Computed values

According to r²SCAN, VRh2Ir8 in C2/m has an E_above_hull of 22 meV atom⁻¹, a cohesive energy E_c of 6.79 eV/atom, an electronic DOS g(E_F) of 0.90 per eV per atom, an unenhanced Sommerfeld coefficient γ of 23.3 mJ/(mol K²), a volumetric mass density of 19.38 g/cm³ and an E_form (SOC) of -0.199 eV/atom.
At the r²SCAN level, MgY3N in Cmmm shows an E_above_hull of 27 meV atom⁻¹, a cohesive energy E_c of 4.57 eV/atom, an electronic DOS g(E_F) of 0.62 per eV per atom, an unenhanced Sommerfeld coefficient γ of 7.30 mJ/(mol K²) and a volumetric mass density of 4.31 g/cm³.